r²SCAN run on Zn3Se2S (Cc) (remark: signs depend on the cell's orientation) finished: piezoelectric stress coefficient (e11) = 0.03 C/m², piezoelectric stress coefficient (e12) = -0.03 C/m², piezoelectric stress coefficient (e13) = 0.00 C/m², piezoelectric stress coefficient (e15) = 0.02 C/m², piezoelectric stress coefficient (e24) = 0.03 C/m², piezoelectric stress coefficient (e26) = -0.03 C/m²
r2SCAN+rVV10 run on C10H10Cl2HgN6O2 (P-1) finished: elastic constant (C45) = -6.5 GPa, elastic constant (C46) = 0.9 GPa, elastic constant (C56) = -1.3 GPa
r²SCAN run on ScTaO₄ (I4̄m2), temperature: 300 finished: lattice thermal conductivity in its best direction at 300 K by the Boltzmann equation in r2SCAN = 16.26 W/(m K), mean lattice thermal conductivity with one isotope of each element at 300 K by the Boltzmann equation in r2SCAN = 12.39 W/(m K), share of the heat-carrying phonons' scattering that is by four-phonon collisions at 300 K by the Boltzmann equation in r2SCAN = 8.7 %, free path beyond which half of the heat is carried at 300 K by the Boltzmann equation in r2SCAN = 32.0 nm, lattice thermal conductivity along a at 300 K by the Boltzmann equation in r2SCAN = 16.26 W/(m K), lattice thermal conductivity along b at 300 K by the Boltzmann equation in r2SCAN = 16.26 W/(m K)
r²SCAN run on Cu₃Sn(PO₄)₄ (Pm) finished: distance to the next valence band of its spin = 0.14 eV